Calculated properties

DFT-r2SCAN predicts that MgRh₄Zn₂Al [No. 123] has a volume of 13.6 Å³/atom.

DFT-r2SCAN gives HfZr2In3 [Cmmm] a volume of 21.7 Å³/atom.